First-principles data

| formula | space group | system | theory | median mean free path Λ of thermal energy carriers [nm] | median heat-carrier speed [km/s] | median τph (heat carriers) [ps] |
|---|---|---|---|---|---|---|
| tetragonal NiInTeO6 | P4_2nm | at 600 K | r²SCAN+U | 10 | 3.0 | 3.2 |